Computed values

With r2SCAN+rVV10, we obtain for AgTeCl5 [Cc] an average Bader charge of Ag of 0.63 e, an average Bader charge of Te of 1.82 e and an average Bader charge of Cl of -0.49 e.

With DFT (r2SCAN), we obtain for W2RhIr2B5 [Imm2] a shear modulus of 187 GPa, a modulus of elasticity of 467 GPa, a Poisson's ratio of 0.25, a crystallographic density Dx of 14.3 g/cm³, an incompressibility K of 309 GPa and an elastic anisotropy (universal index) of 0.10.

With optB88-vdW, we obtain for ZrHf2SeTe5 [P3m1] (at 4 GPa) a mean atomic volume of 27.7 Å³ per atom.

Calculations on Au31Mn9 [P4/m] with DFT (r2SCAN) yield a shear modulus of 34.3 GPa, a modulus of elasticity of 95.2 GPa, a Poisson's ratio of 0.39, a crystallographic density Dx of 16.1 g/cm³, an incompressibility K of 141 GPa and an elastic anisotropy (universal index) of 0.75.

Calculations on La4Sr3O9 [R3] with DFT (r2SCAN) yield an average on-site harmonic force constant for strontium of 106 N/m, an average on-site harmonic force constant for lanthanum of 204 N/m and an average on-site harmonic force constant for oxygen of 104 N/m.

Calculations on CdBaSe2 [P63/mmc] with SCAN yield a CBM effective mass of 0.18 m_e.

Calculations on CaPd(BO3)2 [R-3] (at 600 K) with DFT (r2SCAN) yield a lattice thermal conductivity κL of 6.8 W/m-K, an isotope-pure lattice thermal conductivity (LTC) of 6.9 W/m-K, a κ_lat (grain size 100 nm) of 5.1 W/m-K, a phonon thermal diffusivity Dph of 2.1 mm²/s, a constant-volume heat capacity of 3.32 MJ/(m³ K) and a Cv-weighted anharmonic phonon linewidth as % of frequency of 2.2.

Calculations on RhVTa [Amm2] with DFT (r2SCAN) yield a R(450 nm) of 59 %, a R(550 nm) of 60 %, a R(633 nm) of 60 % and a R(650 nm) of 61 %.

Calculations on TaNiF6 [C2/m] (on the lattice of PdTaF6) with r2SCAN+rVV10 yield a largest on-site spin moment of 1.047 μB.

Calculations on the (01-18) surface of Ca3MgTe4 [R-3m] with DFT (r2SCAN) yield an E_surf of 0.32 J/m^2.

Calculations on HgPd4LiP [P4/mmm] with DFT (r2SCAN) yield an interband part of Im ε(ω) at a photon energy of 0.5 eV of 70, an interband part of Im ε(ω) at a photon energy of 0.75 eV of 47, an interband part of Im ε(ω) at a photon energy of 1 eV of 33, an interband part of Im ε(ω) at a photon energy of 1.25 eV of 23, an interband part of Im ε(ω) at a photon energy of 1.5 eV of 23 and an interband part of Im ε(ω) at a photon energy of 2 eV of 18.

With r2SCAN+rVV10, we obtain for the D0a Cu3Al (001)/cubic BaTe (100) interface (remark: this method failed a lab check: work of separation) an interfacial work of separation of 0.934 J/m^2.

With HSE06+D3, we obtain for cattierite (CoS2) (remark: near a switch in D3) a bulk modulus B0 of 103 GPa. As measured, CoS2 (Pa-3) has a bulk modulus of 118.3 GPa (cattierite, single crystal, isothermal, linear P-V fit to 3.6 GPa, static compression).

Calculations on Ni4YGe2 [P42/mnm] with DFT (r2SCAN) yield a number of 4d electrons per yttrium atom in filled states of 2.3, a band center ε_4d − EF of occupied Y states of -3.06 eV, a number of 3d electrons per nickel atom in filled states of 8.9, a band center ε_3d − EF of occupied Ni states of -1.99 eV, a number of 4s electrons per germanium atom in filled states of 1.4 and a band center ε_4s − EF of occupied Ge states of -9.59 eV.

With DFT (r2SCAN), we obtain for CrBaTeO6 (111) [C2] (remark: may be polar) an E_surf of 0.68 J/m^2.

Calculations on an As substitutional on Si in α-quartz SiO2 [P3221] with hybrid DFT (HSE06) yield a zero-phonon line for hole capture in charge state 0 of 4.30 eV, a relaxation energy E_rel (hole capture, initial charge 0) of 2.64 eV, a mean energy of the phonons coupled to hole capture by a centre of charge 0 of 67 meV, a S (Huang–Rhys, lower bound) for h⁺ capture at q = 0 of 39.6, a classical hole capture barrier (q = 0) of 0.26 eV and a luminescence band maximum for radiative capture of a hole by the defect with charge 0 of 1.67 eV.

Calculations on Sn4Ag2Pd [C2/m] with DFT (r2SCAN) yield a computed band gap in the presence of spin-orbit coupling of 0.00 eV.

With r2SCAN+U, we obtain for NbU3K4O12 [Im-3m] a number of 4d electrons per niobium atom in filled states of 2.5, a band center ε_4d − E_VBM of occupied Nb states of -3.89 eV, a number of 2p electrons per oxygen atom in filled states of 4.7 and a band center ε_2p − E_VBM of occupied O states of -2.78 eV.

With r2SCAN+rVV10, we obtain for K2Ag2HfTe4 [C222] a number of 3p electrons per potassium atom in filled states of 6.0, a band center ε_3p − E_VBM of occupied K states of -14.47 eV, a number of 4d electrons per silver atom in filled states of 9.9, a band center ε_4d − E_VBM of occupied Ag states of -4.20 eV, a number of 5d electrons per hafnium atom in filled states of 3.0 and a band center ε_5d − E_VBM of occupied Hf states of -2.34 eV.

Calculations on L21 AlFeCo2 (+1.6% biaxial strain in the (110) plane) with DFT (r2SCAN) yield an average in-plane normal stress (+ tensile, − compressive) of 6.497 GPa.

With hybrid DFT (HSE06), we obtain for interstitial Se in K2AgAs3Se6 [P21/c] (remark: further charges may be stable) a transition level (+2/0) above Ev of 0.44 eV, a transition level (+2/0) below Ec of 1.69 eV, a transition level (0/−2) above Ev of 1.61 eV and a transition level (0/−2) below Ec of 0.53 eV.

With HSE06+D3(BJ), we obtain for a neutral O interstitial in Hf3TiSe8 [R-3m] (24-atom cell, from the pure elements) (remark: doubtful: it includes the strain energy of another functional's geometry) an energy of formation of -1.82 eV.

With DFT (r2SCAN), we obtain for Mg4SeTe3 [I-42m] (+1.6% biaxial strain in the (001) plane, other dimensions held) a minimum optical phonon frequency ω_min at the Γ point (imaginary modes negative) of 67.01 cm⁻¹, an average electronic part of the relative permittivity of 4.816, a zero-frequency electronic refractive index (directional average) of 2.195 and a birefringence (ne − no) of -0.003.

Calculations on TbNaO2 [R-3m] with DFT (r2SCAN) yield a crystallographic density Dx of 6.35 g/cm³.